Computed values

- C14H28CoN2O12 (No. 2): r2SCAN+U+rVV10 n(N 2p) per atom summed over filled states 3.6, centroid of the occupied N 2p PDOS (E_VBM = 0) -4.82 eV, n(H 1s) per atom summed over filled states 0.5, centroid of the occupied H 1s PDOS (E_VBM = 0) -6.59 eV, n(Co 3d) per atom summed over filled states 7.2, centroid of the occupied Co 3d PDOS (E_VBM = 0) -2.08 eV
- half-Heusler SnAuMn: r²SCAN average self-force constant of Mn 74 N/m, average self-force constant of Au 132 N/m, average self-force constant of Sn 121 N/m